DFT results

crystal  space group  system  observed  theory  remark  result
orthorhombic FeCoBa<sub>4</sub>N<sub>4</sub>  Pnma  -  -  r2SCAN  -  formation energy -0.60 eV per atom
tetragonal ZnAg<sub>2</sub>SbS<sub>4</sub>  I-4  -  -  r2SCAN  -  states at the Fermi level 0.30 per eV per atom
monoclinic WV<sub>2</sub>Br<sub>12</sub>  C2/m  -  -  r2SCAN+U+rVV10  -  other spins edge below the valence band top 0.35 eV; other spins edge above the conduction band bottom 0.05 eV
orthorhombic Cr<sub>2</sub>ThB<sub>6</sub>  Immm  -  -  r2SCAN + spin-orbit coupling  The undoped crystal's own electrons and holes change the coefficient by 10 μV/K or more up to 10²¹ per cm³ at 300 K, up to 10²¹ at 600 K and up to 10²¹ at 900 K, and the second set's often at heavier doping and lower temperature too. Those values hang on the overlap, and on giving electrons and holes the same relaxation time. r2SCAN can close a real gap  undoped conductivity over relaxation time (300 K) 230 ×10¹⁸ per Ω m s; undoped conductivity over relaxation time (600 K) 240 ×10¹⁸ per Ω m s; undoped conductivity over relaxation time (900 K) 240 ×10¹⁸ per Ω m s
rhombohedral Li<sub>2</sub>KAs  R-3m  (11-20) slab, t<sub>film</sub> = 11.0 Å  -  r2SCAN  -  surface ionization energy 3.73 eV
monoclinic BiYTl<sub>2</sub>S<sub>4</sub>  P2/m  -  -  HSE06  -  theoretical least direct gap 1.72 eV; theoretical band gap with spin-orbit coupling 0.84 eV; theoretical least direct gap with spin-orbit coupling 1.08 eV
hexagonal MoTeS  P6<sub>3</sub>mc  -  -  HSE06  -  theoretical least direct gap 1.79 eV; theoretical band gap with spin-orbit coupling 0.92 eV; theoretical least direct gap with spin-orbit coupling 1.66 eV
pyrochlore Sn<sub>2</sub>Gd<sub>2</sub>O<sub>7</sub>  -  -  -  r2SCAN+U ΔSCF, scaled to measurement  -  estimated energy of Ce³⁺'s lowest 4f-5d absorption 3.26 eV
C17H13ClCuN4O4  P-1  -  -  r2SCAN+rVV10  -  quadrupole coupling size (Cl) 8.91 MHz; highest NQR line (Cl) 4.78 MHz
tetragonal NiMn<sub>2</sub>  I4/mmm  -  -  r2SCAN  -  volume 13.1 Å³ per atom
orthorhombic Sn<sub>2</sub>CaO<sub>4</sub>  Imma  -  -  r2SCAN shifted to the HSE06 gap  -  refractive index at 589 nm (along a) 2.38; refractive index at 589 nm (along b) 2.26; refractive index at 589 nm (along c) 2.25
tetragonal HfCo<sub>2</sub>Si<sub>2</sub>  I4/mmm  -  -  BEEF-vdW  -  density of states within about 0.4 eV of the Fermi level 0.571 states/eV per atom
orthorhombic PtP<sub>2</sub>O<sub>6</sub>  Pmna  -  -  r2SCAN  -  formation energy -1.82 eV per atom
cubic Cu<sub>3</sub>CaO<sub>4</sub>  Pm-3n  -  -  r2SCAN  -  net magnetic moment 0.00 μB per atom
perovskite ZnKF<sub>3</sub>  Pm-3m  n-type carriers  -  HSE06 + spin-orbit coupling  -  Seebeck coefficient at 900 K (doping 1e+18 per cm³) -536 μV/K; Seebeck coefficient at 900 K (doping 1e+19 per cm³) -340 μV/K; Seebeck coefficient at 900 K (doping 1e+20 per cm³) -157 μV/K
rock-salt PbSe  Fm-3m  -  a = 6.12 Å (cF8), density 8.1 g/cm³ (clausthalite, cubic, single crystal)  r2SCAN+rVV10  -  lattice constant a 6.140 Å; density 8.210 g/cm³; mean distance to the nearest neighbour 3.070 Å; shortest distance from Se to its first shell of neighbours 3.070 Å; longest distance from Se to its first shell of neighbours 3.070 Å